Simulation summary

Crystal & Symmetry & Case & Theory & ω at 50% κph accumulation [cm-1] & ω at 90% κph accumulation [cm-1] \\
\hline
Sr3P3N7 & P2/c & at 300 K & r2SCAN meta-GGA & 61 & 431 \\
MoPt2-type VPt2 & Immm & at 600 K & r2SCAN meta-GGA & 77 & 166 \\
BeCdGe2As4 & I-4 & at 300 K & r2SCAN meta-GGA & 41 & 97 \\
Ba3Al2N4 & Pnna & at 300 K & r2SCAN meta-GGA & 132 & 440 \\
Ca5MgSe6 & C2/m & at 600 K & r²SCAN+rVV10 & 58 & 126 \\
VSiF6 & R-3 & at 300 K & r²SCAN+U & 69 & 159 \\
La2ScRhO6 & P21/c & at 300 K & r2SCAN meta-GGA & 49 & 145 \\
kesterite-type copper zinc silicon selenide & - & at 600 K & r2SCAN meta-GGA & 30 & 63 \\
Ca2BrClF2 & P4mm & at 300 K & r²SCAN+rVV10 & 75 & 246 \\
indium tribromide & C2/m & at 300 K & r²SCAN+rVV10 & 30 & 78 \\
ZnInRhO4 & Imma & at 300 K & r2SCAN meta-GGA & 57 & 171 \\
distrontium germanide & Fm-3m & at 300 K & r2SCAN meta-GGA & 53 & 100 \\